First-principles data

At the r²SCAN level, Sc6Ge2SbS3 [C2/m] shows a mean atoms-in-molecules (AIM) basin volume for Sc of 11.3 Å^3, a mean atoms-in-molecules (AIM) basin volume for Ge of 30.1 Å^3, a mean atoms-in-molecules (AIM) basin volume for Sb of 34.0 Å^3 and a mean atoms-in-molecules (AIM) basin volume for S of 26.8 Å^3.
At the r²SCAN level, KH2F3 [C2/c] shows a mean atoms-in-molecules (AIM) basin volume for K of 19.0 Å^3, a mean atoms-in-molecules (AIM) basin volume for H of 0.9 Å^3 and a mean atoms-in-molecules (AIM) basin volume for F of 17.1 Å^3.
At the r²SCAN level, BaAg2In2 [C2/c] shows a mean atoms-in-molecules (AIM) basin volume for Ba of 29.4 Å^3, a mean atoms-in-molecules (AIM) basin volume for Ag of 24.7 Å^3 and a mean atoms-in-molecules (AIM) basin volume for In of 29.9 Å^3.
According to r²SCAN, Ta4CrMn3 [P4/mmm] has a mean atoms-in-molecules (AIM) basin volume for Ta of 14.9 Å^3, a mean atoms-in-molecules (AIM) basin volume for Cr of 13.1 Å^3 and a mean atoms-in-molecules (AIM) basin volume for Mn of 13.8 Å^3.
According to r²SCAN+U, BiFeSbO6 [P312] has a mean atoms-in-molecules (AIM) basin volume for Bi of 16.1 Å^3, a mean atoms-in-molecules (AIM) basin volume for Fe of 7.3 Å^3, a mean atoms-in-molecules (AIM) basin volume for Sb of 9.0 Å^3 and a mean atoms-in-molecules (AIM) basin volume for O of 13.4 Å^3.
At the r²SCAN+rVV10 level, Ba3AsN [Pnma] shows a mean atoms-in-molecules (AIM) basin volume for Ba of 29.1 Å^3, a mean atoms-in-molecules (AIM) basin volume for As of 47.1 Å^3 and a mean atoms-in-molecules (AIM) basin volume for N of 20.1 Å^3.
At the r²SCAN level, Y2AgAu3Al4 [P-4m2] shows a mean atoms-in-molecules (AIM) basin volume for Y of 16.6 Å^3, a mean atoms-in-molecules (AIM) basin volume for Ag of 24.1 Å^3, a mean atoms-in-molecules (AIM) basin volume for Au of 33.9 Å^3 and a mean atoms-in-molecules (AIM) basin volume for Al of 9.0 Å^3.
According to r²SCAN, CaBe2P2 [P-3m1] has a mean atoms-in-molecules (AIM) basin volume for Ca of 12.9 Å^3, a mean atoms-in-molecules (AIM) basin volume for Be of 2.4 Å^3 and a mean atoms-in-molecules (AIM) basin volume for P of 31.2 Å^3.
At the r²SCAN level, Mg5Si3 [I4/mcm] shows a mean atoms-in-molecules (AIM) basin volume for Mg of 7.3 Å^3 and a mean atoms-in-molecules (AIM) basin volume for Si of 39.3 Å^3.
At the r²SCAN level, Cd2OSe [Cmc21] shows a mean atoms-in-molecules (AIM) basin volume for Cd of 18.5 Å^3, a mean atoms-in-molecules (AIM) basin volume for O of 14.7 Å^3 and a mean atoms-in-molecules (AIM) basin volume for Se of 29.6 Å^3.
According to r²SCAN, Rb4Mg3H10 [Cmce] has a mean atoms-in-molecules (AIM) basin volume for Rb of 28.4 Å^3, a mean atoms-in-molecules (AIM) basin volume for Mg of 5.9 Å^3 and a mean atoms-in-molecules (AIM) basin volume for H of 15.1 Å^3.
According to r²SCAN+rVV10, GaSiAsSe [P3m1] has a mean atoms-in-molecules (AIM) basin volume for Ga of 16.0 Å^3, a mean atoms-in-molecules (AIM) basin volume for Si of 16.9 Å^3, a mean atoms-in-molecules (AIM) basin volume for As of 30.9 Å^3 and a mean atoms-in-molecules (AIM) basin volume for Se of 31.3 Å^3.
At the r²SCAN+rVV10 level, C19H3Cl9N2S2 [P-1] shows a mean atoms-in-molecules (AIM) basin volume for C of 9.2 Å^3, a mean atoms-in-molecules (AIM) basin volume for H of 6.5 Å^3, a mean atoms-in-molecules (AIM) basin volume for N of 14.3 Å^3, a mean atoms-in-molecules (AIM) basin volume for S of 25.7 Å^3 and a mean atoms-in-molecules (AIM) basin volume for Cl of 27.1 Å^3.
At the r²SCAN+rVV10 level, CaAu2SnSe4 [I222] shows a mean atoms-in-molecules (AIM) basin volume for Ca of 15.7 Å^3, a mean atoms-in-molecules (AIM) basin volume for Au of 28.0 Å^3, a mean atoms-in-molecules (AIM) basin volume for Sn of 19.8 Å^3 and a mean atoms-in-molecules (AIM) basin volume for Se of 31.3 Å^3.
According to r²SCAN, La2Rh3Ir [R-3m] has a mean atoms-in-molecules (AIM) basin volume for La of 19.2 Å^3, a mean atoms-in-molecules (AIM) basin volume for Rh of 17.9 Å^3 and a mean atoms-in-molecules (AIM) basin volume for Ir of 20.3 Å^3.
According to r²SCAN+rVV10, Mg2CdZn2Te5 [I-4m2] has a mean atoms-in-molecules (AIM) basin volume for Mg of 7.5 Å^3, a mean atoms-in-molecules (AIM) basin volume for Cd of 24.2 Å^3, a mean atoms-in-molecules (AIM) basin volume for Zn of 17.3 Å^3 and a mean atoms-in-molecules (AIM) basin volume for Te of 48.2 Å^3.
According to r²SCAN, W3Pt2N [P4132] has a mean atoms-in-molecules (AIM) basin volume for W of 12.9 Å^3, a mean atoms-in-molecules (AIM) basin volume for Pt of 16.7 Å^3 and a mean atoms-in-molecules (AIM) basin volume for N of 8.7 Å^3.
According to r²SCAN+rVV10, magnesium thiochromite [P-3m1] has a mean atoms-in-molecules (AIM) basin volume for Mg of 5.3 Å^3, a mean atoms-in-molecules (AIM) basin volume for Cr of 9.8 Å^3 and a mean atoms-in-molecules (AIM) basin volume for S of 24.3 Å^3.
According to r²SCAN, PdPtGa4 [P4/mmm] has a mean atoms-in-molecules (AIM) basin volume for Pd of 20.6 Å^3, a mean atoms-in-molecules (AIM) basin volume for Pt of 23.8 Å^3 and a mean atoms-in-molecules (AIM) basin volume for Ga of 14.9 Å^3.
According to r²SCAN, SrScGa4 [P6/mmm] has a mean atoms-in-molecules (AIM) basin volume for Sr of 20.9 Å^3, a mean atoms-in-molecules (AIM) basin volume for Sc of 12.7 Å^3 and a mean atoms-in-molecules (AIM) basin volume for Ga of 24.4 Å^3.
At the r²SCAN level, Ag3TeSe [R32] shows a mean atoms-in-molecules (AIM) basin volume for Ag of 20.0 Å^3, a mean atoms-in-molecules (AIM) basin volume for Te of 31.4 Å^3 and a mean atoms-in-molecules (AIM) basin volume for Se of 26.8 Å^3.
At the r²SCAN+rVV10 level, LiTlUSe3 [Cmcm] shows a mean atoms-in-molecules (AIM) basin volume for Li of 3.5 Å^3, a mean atoms-in-molecules (AIM) basin volume for Tl of 30.9 Å^3, a mean atoms-in-molecules (AIM) basin volume for U of 20.9 Å^3 and a mean atoms-in-molecules (AIM) basin volume for Se of 34.9 Å^3.
According to r²SCAN+rVV10, C16H12Br2CuN4 [P-1] has a mean atoms-in-molecules (AIM) basin volume for Cu of 11.9 Å^3, a mean atoms-in-molecules (AIM) basin volume for C of 9.9 Å^3, a mean atoms-in-molecules (AIM) basin volume for N of 11.8 Å^3, a mean atoms-in-molecules (AIM) basin volume for H of 6.4 Å^3 and a mean atoms-in-molecules (AIM) basin volume for Br of 39.6 Å^3.
At the r²SCAN level, Mn2Pd6Ag [C2/m] shows a mean atoms-in-molecules (AIM) basin volume for Mn of 11.2 Å^3, a mean atoms-in-molecules (AIM) basin volume for Pd of 16.4 Å^3 and a mean atoms-in-molecules (AIM) basin volume for Ag of 15.8 Å^3.